Computed values

[r2SCAN+rVV10] K3Ac2PuSe6 (space group C2/m): E_form = -2.0 eV atom⁻¹
[r2SCAN meta-GGA] RbAu4In6 (space group P-6m2): reflectivity (450 nm) = 70 %, reflectivity (550 nm) = 69 %, reflectivity (633 nm) = 73 %, reflectivity (650 nm) = 73 %